CuRhSnSe4 (Imma) / DFT-r2SCAN / stiffness coefficient c44: 46.1 GPa / stiffness coefficient c55: 44.0 GPa / stiffness coefficient c66: 29.1 GPa
HfTi7N8 (Fm-3m) / DFT-r2SCAN / stiffness coefficient c11: 604 GPa / stiffness coefficient c12: 135 GPa / stiffness coefficient c44: 169 GPa
βII-Li2FeSiO4 / r²SCAN+U and HSE06 / stiffness coefficient c44: 36.3 GPa / stiffness coefficient c55: 49.5 GPa / stiffness coefficient c66: 48.2 GPa
Ba5PI5 (C2/m) / r²SCAN+rVV10 / stiffness coefficient c44: 5.2 GPa / stiffness coefficient c55: 17.9 GPa / stiffness coefficient c66: 5.8 GPa / stiffness coefficient c15: -10.3 GPa / stiffness coefficient c25: 0.1 GPa / stiffness coefficient c35: 8.6 GPa
PtS2 (P6_3mc) / r²SCAN+rVV10 and r²SCAN / stiffness coefficient c11: 189 GPa / stiffness coefficient c12: 64.6 GPa / stiffness coefficient c13: 21.9 GPa / stiffness coefficient c33: 33.2 GPa / stiffness coefficient c44: 14.9 GPa
La2YCuTe5 (Cmc21) / r²SCAN+rVV10 / stiffness coefficient c44: 25.2 GPa / stiffness coefficient c55: 41.4 GPa / stiffness coefficient c66: 29.0 GPa
Mn6RuIr (P4/m) / DFT-r2SCAN / stiffness coefficient c16: 0.4 GPa
ZrMnSi2 (Pbam) / DFT-r2SCAN / stiffness coefficient c11: 252 GPa / stiffness coefficient c12: 44.2 GPa / stiffness coefficient c13: 77.8 GPa / stiffness coefficient c22: 277 GPa / stiffness coefficient c23: 74.2 GPa / stiffness coefficient c33: 321 GPa
Ca2CuIrN2 (Pmmm) / DFT-r2SCAN / stiffness coefficient c44: 44.7 GPa / stiffness coefficient c55: 31.3 GPa / stiffness coefficient c66: 29.1 GPa
C18H21O6P (P1) / r²SCAN+rVV10 / stiffness coefficient c44: 7.2 GPa / stiffness coefficient c55: 2.9 GPa / stiffness coefficient c66: 7.5 GPa / stiffness coefficient c14: 1.6 GPa / stiffness coefficient c15: -0.4 GPa / stiffness coefficient c16: -3.2 GPa
SrPt(PO4)2 (C2/m) / DFT-r2SCAN / stiffness coefficient c11: 114 GPa / stiffness coefficient c12: 41.9 GPa / stiffness coefficient c13: 32.9 GPa / stiffness coefficient c22: 226 GPa / stiffness coefficient c23: 88.9 GPa / stiffness coefficient c33: 137 GPa
K3Cu8S6 (C2/m) / DFT-r2SCAN / stiffness coefficient c46: 2.8 GPa
HfNb2 (Fd-3m) / DFT-r2SCAN / stiffness coefficient c11: 185 GPa / stiffness coefficient c12: 133 GPa / stiffness coefficient c44: 26.4 GPa
C12H15NO5 (P2_1) / r²SCAN+rVV10 / stiffness coefficient c44: 3.4 GPa / stiffness coefficient c55: 12.0 GPa / stiffness coefficient c66: 0.9 GPa / stiffness coefficient c15: 1.4 GPa / stiffness coefficient c25: -2.4 GPa / stiffness coefficient c35: 1.2 GPa
Ti3Cu4Ga2 (C2/m) / DFT-r2SCAN / stiffness coefficient c11: 227 GPa / stiffness coefficient c12: 90.9 GPa / stiffness coefficient c13: 98.7 GPa / stiffness coefficient c22: 279 GPa / stiffness coefficient c23: 86.9 GPa / stiffness coefficient c33: 198 GPa
C18H10N4O4Zn (P-1) / r²SCAN+rVV10 / stiffness coefficient c44: 4.5 GPa / stiffness coefficient c55: 8.9 GPa / stiffness coefficient c66: 8.3 GPa / stiffness coefficient c14: 1.5 GPa / stiffness coefficient c15: -0.6 GPa / stiffness coefficient c16: -5.8 GPa
MnTiVSe2S2 (Cm) / DFT-r2SCAN / stiffness coefficient c44: 38.9 GPa / stiffness coefficient c55: 33.2 GPa / stiffness coefficient c66: 43.2 GPa / stiffness coefficient c15: -2.7 GPa / stiffness coefficient c25: -2.0 GPa / stiffness coefficient c35: -9.0 GPa
CrRh4Al3 (Pmmm) / DFT-r2SCAN / stiffness coefficient c11: 316 GPa / stiffness coefficient c12: 153 GPa / stiffness coefficient c13: 151 GPa / stiffness coefficient c22: 356 GPa / stiffness coefficient c23: 113 GPa / stiffness coefficient c33: 361 GPa
La3Pd2Au4 (C2/m) / DFT-r2SCAN / stiffness coefficient c44: 19.8 GPa / stiffness coefficient c55: 29.2 GPa / stiffness coefficient c66: 16.5 GPa / stiffness coefficient c15: -19.2 GPa / stiffness coefficient c25: -26.2 GPa / stiffness coefficient c35: -9.7 GPa
SrMgFe(PO4)2 (P-1) / r²SCAN+U / stiffness coefficient c24: -2.4 GPa / stiffness coefficient c25: 5.1 GPa / stiffness coefficient c26: 8.3 GPa / stiffness coefficient c34: 5.5 GPa / stiffness coefficient c35: 14.9 GPa / stiffness coefficient c36: 3.2 GPa
Pr2Fe2Si2C (C2/m) / DFT-r2SCAN / stiffness coefficient c46: 6.5 GPa
CsLi2(NH2)3 (Cmcm) / r²SCAN+rVV10 / stiffness coefficient c44: 6.3 GPa / stiffness coefficient c55: 0.2 GPa / stiffness coefficient c66: 14.8 GPa
Dy3Ni6Al2 (Im-3m) / DFT-r2SCAN / stiffness coefficient c11: 164 GPa / stiffness coefficient c12: 83.3 GPa / stiffness coefficient c44: 70.3 GPa
InTeS (P2_1/c) / r²SCAN+rVV10 / stiffness coefficient c44: 39.0 GPa / stiffness coefficient c55: 20.1 GPa / stiffness coefficient c66: 6.8 GPa / stiffness coefficient c15: 7.8 GPa / stiffness coefficient c25: 3.2 GPa / stiffness coefficient c35: -0.4 GPa